Calculated properties

Task: estimate the r2SCAN result for Ca1 Ge2 Mn2 [I4/mmm].
Answer: ΔE$_{hull}$ 0.0 meV atom⁻¹, atomisation energy per atom 3.78 eV atom⁻¹, density of states at the Fermi level 0.25 per eV per atom, unrenormalised electronic heat capacity coefficient 2.90 mJ/(mol K²) and density 5.19 g/cc

Task: estimate the r2SCAN result for Co2 In4 La3 [P-6].
Answer: ΔE$_{hull}$ 144 meV atom⁻¹, atomisation energy per atom 3.81 eV atom⁻¹, density of states at the Fermi level 0.30 per eV per atom, unrenormalised electronic heat capacity coefficient 6.39 mJ/(mol K²) and density 7.41 g/cc

Task: estimate the r2SCAN result for Pt2 Sc1 [C2/m].
Answer: ΔE$_{hull}$ 38 meV atom⁻¹, atomisation energy per atom 6.31 eV atom⁻¹, density of states at the Fermi level 0.43 per eV per atom, unrenormalised electronic heat capacity coefficient 3.06 mJ/(mol K²), density 14.66 g/cc and SOC-corrected formation energy -1.144 eV atom⁻¹

Task: estimate the r2SCAN result for Ba2 Cu6 Ga1 Pt1 [R-3m].
Answer: ΔE$_{hull}$ 93 meV atom⁻¹, atomisation energy per atom 3.80 eV atom⁻¹, density of states at the Fermi level 0.36 per eV per atom, unrenormalised electronic heat capacity coefficient 8.4 mJ/(mol K²), density 7.72 g/cc and SOC-corrected formation energy -0.200 eV atom⁻¹

Task: estimate the r2SCAN result for Pd2IrTe4 [C2/m].
Answer: ΔE$_{hull}$ 91 meV atom⁻¹, atomisation energy per atom 3.76 eV atom⁻¹, density of states at the Fermi level 0.49 per eV per atom, unrenormalised electronic heat capacity coefficient 8.12 mJ/(mol K²), density 9.43 g/cc and SOC-corrected formation energy -0.262 eV atom⁻¹

Q: What does r2SCAN give for Al3 Ga2 Mg3 Pd1 [P-62m]?
A: The ΔE$_{hull}$ is 0.0 meV atom⁻¹, the atomisation energy per atom is 3.18 eV atom⁻¹, the density of states at the Fermi level is 0.39 per eV per atom, the unrenormalised electronic heat capacity coefficient is 8.19 mJ/(mol K²) and the density is 4.16 g/cc.

Task: estimate the r2SCAN result for In1 O1 Ti3 [Cmcm].
Answer: ΔE$_{hull}$ 26 meV atom⁻¹, atomisation energy per atom 5.13 eV atom⁻¹, density of states at the Fermi level 0.53 per eV per atom, unrenormalised electronic heat capacity coefficient 6.25 mJ/(mol K²) and density 6.13 g/cc

Task: estimate the r2SCAN result for Cu5 La5 O13 [P4/m].
Answer: ΔE$_{hull}$ 18 meV atom⁻¹, atomisation energy per atom 5.67 eV atom⁻¹, density of states at the Fermi level 0.11 per eV per atom, unrenormalised electronic heat capacity coefficient 6.0 mJ/(mol K²) and density 7.24 g/cc

Task: estimate the r2SCAN+rVV10 result for Bi1 Sr1 [P6$_3$/mmc].
Answer: ΔE$_{hull}$ 6 meV atom⁻¹, atomisation energy per atom 3.26 eV atom⁻¹, density of states at the Fermi level 0.28 per eV per atom, unrenormalised electronic heat capacity coefficient 1.32 mJ/(mol K²), density 6.30 g/cc and SOC-corrected formation energy -1.011 eV atom⁻¹

Task: estimate the r2SCAN+U result for Sr6Ni2RuO12 [C2/m].
Answer: ΔE$_{hull}$ 1 meV atom⁻¹, density of states at the Fermi level 0.29 per eV per atom, unrenormalised electronic heat capacity coefficient 14.3 mJ/(mol K²) and density 5.60 g/cc

Task: estimate the r2SCAN result for Be8 Mo3 Os1 [P3m1].
Answer: ΔE$_{hull}$ 0.0 meV atom⁻¹, atomisation energy per atom 4.98 eV atom⁻¹, density of states at the Fermi level 0.26 per eV per atom, unrenormalised electronic heat capacity coefficient 7.4 mJ/(mol K²), density 7.55 g/cc and SOC-corrected formation energy -0.363 eV atom⁻¹

Q: What does r2SCAN give for Ge2 Ni4 Si2 Zr3 [Immm]?
A: The ΔE$_{hull}$ is 0.0 meV atom⁻¹, the atomisation energy per atom is 5.66 eV atom⁻¹, the density of states at the Fermi level is 0.19 per eV per atom, the unrenormalised electronic heat capacity coefficient is 5.0 mJ/(mol K²) and the density is 7.38 g/cc.

Task: estimate the r2SCAN result for Ag4 Al1 [P2$_1$3].
Answer: ΔE$_{hull}$ 0.0 meV atom⁻¹, atomisation energy per atom 3.08 eV atom⁻¹, density of states at the Fermi level 0.25 per eV per atom, unrenormalised electronic heat capacity coefficient 2.95 mJ/(mol K²) and density 9.02 g/cc

Q: What does r2SCAN give for Ba1 Ca1 La2 [P4mm]?
A: The ΔE$_{hull}$ is 59 meV atom⁻¹, the atomisation energy per atom is 2.94 eV atom⁻¹, the density of states at the Fermi level is 1.15 per eV per atom, the unrenormalised electronic heat capacity coefficient is 10.84 mJ/(mol K²) and the density is 4.21 g/cc.

Task: estimate the r2SCAN result for Al2 Mo1 [Cmcm].
Answer: ΔE$_{hull}$ 33 meV atom⁻¹, atomisation energy per atom 4.60 eV atom⁻¹, density of states at the Fermi level 0.28 per eV per atom, unrenormalised electronic heat capacity coefficient 1.95 mJ/(mol K²) and density 5.53 g/cc

Q: What does r2SCAN give for Ga3 Ni1 Zr3 [C2/m]?
A: The ΔE$_{hull}$ is 37 meV atom⁻¹, the atomisation energy per atom is 4.99 eV atom⁻¹, the density of states at the Fermi level is 0.63 per eV per atom, the unrenormalised electronic heat capacity coefficient is 10.43 mJ/(mol K²) and the density is 7.22 g/cc.